First-principles data

[vdW-DF-cx] Ba2Sr2SbBr5 (Immm, orthorhombic): unit cell volume = 759.6 Å³, number of formula units Z = 2
[SevenNet-l3i5 (machine-learned potential)] A15 Cr3Rh (Pm-3n, cubic): volume of the conventional unit cell = 99.62 Å³, number of atoms in the cell = 8, volume per atom = 12.45 Å³